Computed values

Crystal, Symmetry, System, Theory, Remark, Result
ordered In0.6Ga0.4P0.4Sb0.6, R3m, -, SOGGA, -, lowest zone-center optical phonon frequency (negative if imaginary) 26.12 1/cm
Ba3Gd2MoO9, C2/c, -, r²SCAN, -, average Bader volume per Ba atom 23.5 Å3; average Bader volume per Gd atom 14.2 Å3; average Bader volume per Mo atom 8.4 Å3; average Bader volume per O atom 14.3 Å3
hexagonal yttrium oxide sulfide, -, "native Y interstitial, in the growth limit that most favours this defect", r2SCAN with HSE06 band edges, -, defect formation energy at the valence band maximum (q = +3) -3.12 eV; defect formation energy at the valence band maximum (q = +2) -0.68 eV; defect formation energy at the valence band maximum (q = +1) 2.03 eV; defect formation energy at the valence band maximum (q = 0) 5.74 eV; defect formation energy at the valence band maximum (q = -1) 9.73 eV; defect formation energy at the valence band maximum (q = -2) 13.89 eV
beta-ruthenium tetraphosphide, -, "C dopant on a P site, most favourable growth environment for this defect, position 2i, (x, y, z) = (0.27, 0.43, 0.45)", r2SCAN with HSE06 band edges, further charges may be stable, defect formation energy at the valence band maximum (q = +1) 1.57 eV; defect formation energy at the valence band maximum (q = 0) 2.43 eV; defect formation energy at the valence band maximum (q = -1) 3.26 eV
MnIrZn2, I4/mmm, -, r²SCAN, -, ⟨ε2^inter⟩ (800–2500 nm) 13
AgCuAu2, Pmm2, -, PET-OMAD-S (machine-learned potential), -, formation energy from the elements -0.01 eV atom⁻¹
Cs2ZnZrSe4, Fddd, -, HSE06, -, calculated minimum direct band gap 3.45 eV; calculated band gap with SOC 3.44 eV
Cs2NbTe3, Cmcm, -, r2SCAN+rVV10, -, principal EFG component Vzz at the Cs site 6.20 ×10²¹ V/m²; (Vxx − Vyy)/Vzz at the Cs site 0.73; magnitude of CQ(Cs) 0.515 MHz; maximum cesium nuclear quadrupole resonance (NQR) frequency 0.104 MHz; principal EFG component Vzz at the Nb site 11.1 ×10²¹ V/m²; (Vxx − Vyy)/Vzz at the Nb site 0.00
Li3BaYCd2Sb4, P21/m, -, r²SCAN, -, volumetric mass density 5.40 g/cm³; cohesive energy (E_coh) 2.96 eV atom⁻¹
Zn2In3, P63/mmc, -, r2SCAN+D3(BJ)-ATM+SOC, -, DOS within ~0.4 eV of EF 0.352 states/eV per atom
Y9C, R-3m, -, r²SCAN, -, maximum magnetic moment on an individual atom 0.38 μ_B; μ_0M_s 0.00 T; modulus of the electron spin polarization P(EF) 0.00 %; energy of the lowest non-ferromagnetic order relative to the ferromagnetic state -37 meV per magnetic atom
Bi15Po2O16Cl15, P4mm, -, HSE06+D3, -, V/N 18.4 Å^3/atom
PtPd2In, P4/mmm, -, WC, -, calculated band gap Eg 0.00 eV
CoIr3, I4/mmm, -, r²SCAN, -, Fermi-level DOS including spin-orbit effects 0.76 per eV per atom; E_coh with spin-orbit coupling 5.95 eV atom⁻¹
2H-WS2, P63/mmc, -, rVV10, -, lowest zone-center optical phonon frequency (negative if imaginary) 23.97 1/cm
C9H11Cl3N6Pt, P21/m, -, r2SCAN+rVV10, -, mean Bader charge on platinum atoms 1.29 e; mean Bader charge on carbon atoms 0.30 e; mean Bader charge on nitrogen atoms -0.80 e; mean Bader charge on hydrogen atoms 0.20 e; mean Bader charge on chlorine atoms -0.46 e
KMnNpO6, P312, -, r²SCAN, -, energy above the ground-state hull 108 meV/atom; cohesive energy (E_coh) 5.16 eV atom⁻¹; volumetric mass density 5.05 g/cm³; formation energy E_f calculated with spin–orbit coupling (SOC) -2.378 eV atom⁻¹
Ba3Cr2O8, Cc, -, r2SCAN+U, -, C46 6.2 GPa
H4PbNCl3, R3, under +1.12% shear between [1-100] and [0001], GGA-PBEsol, -, static k value 15.4
K4SnTe2Se2, Pnma, -, r2SCAN+rVV10, -, formation energy from the elements -1.12 eV atom⁻¹
Y4Al4O11, P1, mobile electrons, HSE06 + spin-orbit coupling, -, thermopower S with 1e+18 carriers/cm³ at 900 K -744 μV K⁻¹; thermopower S with 1e+19 carriers/cm³ at 900 K -546 μV K⁻¹; thermopower S with 1e+20 carriers/cm³ at 900 K -348 μV K⁻¹; thermopower S with 1e+21 carriers/cm³ at 900 K -157 μV K⁻¹
RbNdS2, R-3m, at T = 600 K, r2SCAN+rVV10, -, phonon frequency below which 50% of the heat is carried 53 1/cm; phonon frequency below which 90% of the heat is carried 108 1/cm
SrRuRhAs2, I-4m2, -, r²SCAN, -, c-axis resistivity–mean free path product 35.74 10⁻¹⁶ Ω m²
Mg2Sc3Ni2, -, "(110) slab, with a thickness of about 11 Å, orientation given in the ordered crystal's own axes", LDA, doubtful, electron work function 3.69 eV